First-principles data

r2SCAN+rVV10 gives Ca6 Se8 Zr1 (space group Fm-3m) a bulk over shear modulus of 1.48, a longitudinal sound speed of 4.78 km/s, a transverse sound speed of 2.85 km/s, a mean sound speed of 3.16 km/s, a Debye temperature of 314 K and a minimum lattice thermal conductivity of 0.65 W/(m K).

r2SCAN gives C2 Ga2 Mn3 Ti1 (space group P3m1) (remark: metallic, and in good metals electrons carry most of the heat) a bulk over shear modulus of 1.56, a longitudinal sound speed of 6.71 km/s, a transverse sound speed of 3.94 km/s, a mean sound speed of 4.37 km/s, a Debye temperature of 571 K and a minimum lattice thermal conductivity of 1.6 W/(m K).

r2SCAN+rVV10 predicts that P2 Se6 Zn2 (space group R-3) has a bulk over shear modulus of 1.78, a longitudinal sound speed of 3.41 km/s, a transverse sound speed of 1.93 km/s, a mean sound speed of 2.15 km/s, a Debye temperature of 226 K and a minimum lattice thermal conductivity of 0.50 W/(m K).

r2SCAN gives Al4 Ir1 Ni2 Pd1 (space group R-3m) (remark: metallic, and in good metals electrons carry most of the heat) a bulk over shear modulus of 2.54, a longitudinal sound speed of 5.84 km/s, a transverse sound speed of 2.97 km/s, a mean sound speed of 3.33 km/s, a Debye temperature of 422 K and a minimum lattice thermal conductivity of 1.2 W/(m K).

r2SCAN+U predicts that Sr6Ni2RuO12 (space group C2/m) (remark: metallic, and in good metals electrons carry most of the heat) has a bulk over shear modulus of 1.80, a longitudinal sound speed of 6.15 km/s, a transverse sound speed of 3.47 km/s, a mean sound speed of 3.86 km/s, a Debye temperature of 486 K and a minimum lattice thermal conductivity of 1.3 W/(m K).

r2SCAN predicts that Ni1 S4 Se3 Y8 (space group R-3m) (remark: metallic, and in good metals electrons carry most of the heat) has a bulk over shear modulus of 1.67, a longitudinal sound speed of 5.26 km/s, a transverse sound speed of 3.04 km/s, a mean sound speed of 3.37 km/s, a Debye temperature of 356 K and a minimum lattice thermal conductivity of 0.79 W/(m K).

r2SCAN+rVV10 predicts that Sr2Pt2Sb (space group C2/c) (remark: metallic, and in good metals electrons carry most of the heat) has a bulk over shear modulus of 2.26, a longitudinal sound speed of 3.60 km/s, a transverse sound speed of 1.90 km/s, a mean sound speed of 2.12 km/s, a Debye temperature of 218 K and a minimum lattice thermal conductivity of 0.49 W/(m K).

r2SCAN+U predicts that O3 Ti1 V1 (space group R3c) has a bulk over shear modulus of 2.36, a longitudinal sound speed of 8.07 km/s, a transverse sound speed of 4.20 km/s, a mean sound speed of 4.70 km/s, a Debye temperature of 641 K and a minimum lattice thermal conductivity of 1.9 W/(m K).